DFT results

Formula	Space group	Method	Result
Ba2CoNbO6	I4/mmm	r2SCAN	volume of the conventional unit cell 267.0 Å³; number of formula units Z 2
HgSbP	P3m1	rVV10	unit cell volume 88.29 Å³; number of formula units Z 1
Rb2Mn2FeO4	C2/c	PBE+U	unit cell volume 612.4 Å³; number of formula units Z 4
GaAl2C	P63/mmc	r2SCAN	unit cell volume 106.7 Å³; number of formula units Z 2
Aurivillius-phase strontium bismuth tantalum oxide	Cmc21	HSE06	unit cell volume 781.8 Å³; number of formula units Z 4; volume per atom 13.96 Å³
Ta2NbRu	Fm-3m	r2SCAN	volume of the conventional unit cell 265.1 Å³; number of formula units Z 4; volume per atom 16.57 Å³
ordered chalcopyrite zinc tin diphosphide	-	r²SCAN+D4	conventional cell volume 357.6 Å³; number of atoms in the cell 16
chromium(III) nitride (CrN)	P63/mmc	PBEsol	volume of the unit cell 62.50 Å³; number of formula units Z 4
dibismuth tetroxide (BiO2)	P42/mnm	MACE-MPA-0 (machine-learned potential)	unit cell volume (6 atoms) 95.38 Å³
Sr2PdLi	P4/mmm	vdW-DF2	cell volume (4 atoms) 127.8 Å³; volume per atom 31.96 Å³
InBAsP	Pmn21	PBEsol	unit cell volume 149.3 Å³; number of atoms in the cell 8
Y3MnO6	Ibca	r²SCAN+U	cell volume V 1115 Å³; number of formula units Z 8
CuHg2InSe4	I-42m	HSE06	unit cell volume 433.4 Å³; number of formula units Z 2; volume per atom 27.09 Å³
Sr2CaPd3As4	P-4m2	r2SCAN	volume of the conventional unit cell 218.4 Å³; number of formula units Z 1; volume per atom 21.84 Å³
LuTaO4	P21	r2SCAN	cell volume V 134.4 Å³; number of formula units Z 2; volume per atom 11.20 Å³
4H-stannic sulfide	-	HSE06+D3	cell volume (Z = 2) 130.9 Å³
La3Mg	I4/mmm	r2SCAN	volume of the unit cell (Z = 2) 267.3 Å³; volume per atom 33.41 Å³
Y2HfTaN5	Cm	PBEsol	volume of the conventional unit cell (Z = 2) 244.3 Å³; volume per atom 13.57 Å³
V3Ni7	C2/m	r2SCAN	unit cell volume 222.4 Å³; number of atoms in the cell 20
Cd2BeSe3	I-4m2	PET-OMAD-S (machine-learned potential)	cell volume V (Z = 2) 287.5 Å³
A15 Mo3Pt	-	PET-MAD-S 1.6 (machine-learned potential)	conventional cell volume 124.0 Å³; number of formula units Z 2; volume per atom 15.50 Å³
Ba2Bi2O2Te3	C2/m	r²SCAN+D3(BJ)	volume of the unit cell (18 atoms) 540.5 Å³
HfZnPN	R-3m	r2SCAN	conventional cell volume (hexagonal axes, 24 atoms) 356.6 Å³; volume per atom 14.86 Å³
PbZn2SeTe2	Imm2	MACE-MPA-0 (machine-learned potential)	unit cell volume 395.4 Å³; number of atoms in the cell 12; volume per atom 32.95 Å³
WPd4	I4/m	PBEsol	conventional cell volume (Z = 2) 145.3 Å³
rubidium aluminate (RbAlO2)	Fd-3m	PW91	unit cell volume 537.6 Å³; number of atoms in the cell 32
TaSiP2	Amm2	r2SCAN	unit cell volume 125.2 Å³; number of atoms in the cell 8
NiIn2Sb3	Cmc21	r²SCAN+rVV10	cell volume (144 atoms) 4216 Å³; volume per atom 29.28 Å³
Ti6Ga2Se	Fm-3m	SG4	unit cell volume (Z = 4) 624.1 Å³
MoTeSe	P31c	rev-vdW-DF2	unit cell volume (Z = 14) 1000 Å³
Mg2ZnNiO4	Pm	HISS	unit cell volume 93.34 Å³; number of formula units Z 1; volume per atom 11.67 Å³
MgCdTe2	R3m	PBEsol	unit cell volume (hexagonal axes) 402.9 Å³; number of formula units Z 3; volume per atom 33.58 Å³